{"compound": "Cu2CdGeSe3S", "space_group": "P1", "method": "r²SCAN", "unit cell volume [Å³]": 178.4, "number of atoms in the cell": 8}
{"compound": "Li2MgZnAs2", "space_group": "P-4m2", "method": "LDA", "conventional cell volume (6 atoms) [Å³]": 105.0}
{"compound": "Tl2TeCl4Br2", "space_group": "I4/mmm", "method": "PBEsol", "unit cell volume (Z = 2) [Å³]": 523.7}
{"compound": "B1 VC", "method": "GFN1-xTB (tight binding)", "unit cell volume (Z = 4) [Å³]": 70.22}